DFT results

DFT-HSE06 predicts that NbNiSi (P4/nmm) has a unit-cell volume (6 atoms) of 80.14 Å³.
DFT (LDA) gives BaZn₂GeSi (I4mm, No. 107) a unit-cell volume of 197.1 Å³ and a number of formula units Z of 2.
DFT-r2SCAN gives ordered CdSe₀.₂₅Te₀.₇₅ (R3̄m, No. 166) a unit-cell volume (hexagonal axes, 24 atoms) of 643.4 Å³.
DFT-r2SCAN gives Sr₂LuInTe₄ (P2/m, No. 10) a unit-cell volume of 279.6 Å³, a number of formula units Z of 1 and a volume per atom of 34.95 Å³.
r²SCAN+rVV10 gives C₁₂H₁₀Cu₂N₄O₈ (P2₁/c, No. 14) a unit-cell volume of 692.6 Å³, a number of formula units Z of 2 and a volume per atom of 9.620 Å³.
DFT-PBE predicts that YFe₂Co (R3̄m, No. 166) has a unit-cell volume (hexagonal axes, 36 atoms) of 547.9 Å³.
DFT-PBE gives Li11Ga3 (R3m) a unit-cell volume (hexagonal axes) of 689.2 Å³ and a number of atoms in the cell of 42.
DFT (LDA) predicts that Mg₃SiGe₂N₆ (C2/m, No. 12) has a unit-cell volume (24 atoms) of 214.3 Å³.
SevenNet-l3i5 (machine-learned potential) gives InPN₂O (Cm, No. 8) a unit-cell volume (Z = 4) of 274.4 Å³.
DFT-r2SCAN gives Ti3WMo2B4 (Amm2) a unit-cell volume of 225.8 Å³ and a number of atoms in the cell of 20.
r²SCAN+U gives Ce₃CCl₅ (C2/c, No. 15) a unit-cell volume (72 atoms) of 1931 Å³.
PBEsol+D3(BJ)-ATM gives LiTaIrAl (F4̄3m, No. 216) a unit-cell volume of 222.3 Å³ and a number of atoms in the cell of 16.
DFT-HSE06 gives SrNiC (P4₂/mmc, No. 131) a unit-cell volume (Z = 2) of 106.7 Å³ and a volume per atom of 17.79 Å³.
PET-OMAD-S (machine-learned potential) gives Cs₂GeClBr₃ (Immm, No. 71) a unit-cell volume of 504.5 Å³ and a number of atoms in the cell of 14.
DFT-r2SCAN gives V₅MoFe₄ (P4/mmm, No. 123) a unit-cell volume of 131.0 Å³ and a number of atoms in the cell of 10.
DFT-PBEsol predicts that CsCuF₃ (I4/mcm, No. 140) has a unit-cell volume (Z = 4) of 325.4 Å³.
PET-OMat-S (machine-learned potential) gives InBi (F-43m) a unit-cell volume of 323.3 Å³ and a number of atoms in the cell of 8.
DFT-PBEsol gives Ti₆Cu₄In₃Pb₃ (Amm2, No. 38) a unit-cell volume of 559.5 Å³ and a number of formula units Z of 2.
DFT-PBEsol predicts that Y₂Ni₂AlGa₃ (Cm, No. 8) has a unit-cell volume of 269.9 Å³ and a number of formula units Z of 2.
DFT-PBEsol gives BeZn₂Se₃ (P3m1, No. 156) a unit-cell volume (Z = 1) of 123.2 Å³.
DFT-r2SCAN predicts that Na₂Cd₂OsO₆ (C2/m, No. 12) has a unit-cell volume of 297.0 Å³ and a number of atoms in the cell of 22.
PET-OMAD-S (machine-learned potential) predicts that SrTl₂As₂ (C2/m, No. 12) has a unit-cell volume (Z = 2) of 294.3 Å³ and a volume per atom of 29.43 Å³.
DFT (LDA) gives tetragonal LaVO4 (I41/amd) a unit-cell volume of 351.5 Å³ and a number of formula units Z of 4.
revPBE predicts that B2 AlPt (Pm3̄m, No. 221) has a unit-cell volume (2 atoms) of 29.85 Å³.
DFT (LDA) gives monoclinic Dy₂O₃ a unit-cell volume (30 atoms) of 392.1 Å³ and a volume per atom of 13.07 Å³.
CHGNet 0.3.0 (machine-learned potential) predicts that ordered ZnTe₀.₇₅S₀.₂₅ (Cm, No. 8) has a unit-cell volume of 439.7 Å³ and a number of atoms in the cell of 16.
N12 predicts that open-framework Si (Si24) has a unit-cell volume (24 atoms) of 494.2 Å³.
DFT-r2SCAN gives Sc₃Ni₆P₅ (Pmmn, No. 59) a unit-cell volume of 367.4 Å³ and a number of formula units Z of 2.
r²SCAN+rVV10 predicts that Rb₂PtCl₄F₂ (I4/mmm, No. 139) has a unit-cell volume (18 atoms) of 431.8 Å³.
DFT-PBE gives Ba₄La₂Bi₃ (Fmmm, No. 69) a unit-cell volume of 3032 Å³ and a number of formula units Z of 8.
PET-OMat-S (machine-learned potential) gives Mo4SiC2P (P-6m2) a unit-cell volume of 101.8 Å³ and a number of atoms in the cell of 8.
DFT-r2SCAN gives SrCd₂ (Imma, No. 74) a unit-cell volume of 348.4 Å³ and a number of formula units Z of 4.